- Pu2Te4O11Cl2 (P-1): r2SCAN+U unit cell volume (Z = 2) 709.8 Å³, volume per atom 18.68 Å³
- AgCuPbSiTe4 (I-4): DFT-LDA cell volume (16 atoms) 478.2 Å³
- rubidium niobium fluoride (Rb2Nb3F9) (#12): r2SCAN meta-GGA unit cell volume 987.3 Å³, number of formula units Z 4
- Au4AgGa intermetallic (#10): PET-MAD-S 1.6 (machine-learned potential) unit cell volume (Z = 1) 103.8 Å³
- EuWO4 (I41/a): r2SCAN meta-GGA conventional cell volume (Z = 4) 339.6 Å³, volume per atom 14.15 Å³
- barium nickel oxide (Ba3Ni2O6) (#139): r2SCAN meta-GGA volume of the conventional unit cell (Z = 2) 328.5 Å³, volume per atom 14.93 Å³
- Cd2HgS2Te (Imm2): vdW-DF2 unit cell volume 384.7 Å³, number of formula units Z 2
- Ag2RuO2F4 (#12): AM05 cell volume (18 atoms) 308.6 Å³
- Sc4Rh3Sn intermetallic (#123): r2SCAN meta-GGA cell volume V 144.2 Å³, number of atoms in the cell 8
- Ta4CuGa intermetallic (#97): r2SCAN-L unit cell volume (Z = 2) 197.3 Å³
- TiTa intermetallic (#166): rev-vdW-DF2 unit cell volume (hexagonal axes) 106.8 Å³, number of atoms in the cell 6
- sodium silver iodide (NaAg3I4) (#215): DFT (PBEsol) cell volume V 287.6 Å³, number of formula units Z 1